Calculated properties

## cubic RbCuTeS3 (P213)
r2SCAN+rVV10 results
volume of the unit cell (Z = 4): 725.0 Å³